DFT results

## Cs3RbAu2P2 [#6]
r²SCAN results
volume of the unit cell: 274.7 Å³
number of formula units Z: 1

## EuAu2Sn [#225]
MACE-MPA-0 (machine-learned potential) results
volume of the unit cell (Z = 4): 373.5 Å³

## BeP [#12]
GGA-PBEsol results
volume of the unit cell: 94.86 Å³
number of atoms in the cell: 8

## Ge2O3 [#148]
HSE results
volume of the unit cell (hexagonal axes, 30 atoms): 446.4 Å³

## Ta2Nb4Mo3W3 [I4/mmm]
HSE results
volume of the unit cell (Z = 2): 397.4 Å³
volume per atom: 16.56 Å³

## HfW2TiSi4 [#6]
r2SCAN+SOC results
volume of the unit cell: 120.0 Å³
number of formula units Z: 1

## PdAgF4 [C2/m]
SCAN+rVV10 results
volume of the unit cell: 170.9 Å³
number of atoms in the cell: 12
volume per atom: 14.24 Å³

## AuS2Cl [#20]
PET-OMAD-S+D3(BJ) (machine-learned potential) results
remark: doubtful: it relaxed to a cell whose proportions differ from the given one's by over 8%
volume of the unit cell: 356.7 Å³
number of atoms in the cell: 16
volume per atom: 22.30 Å³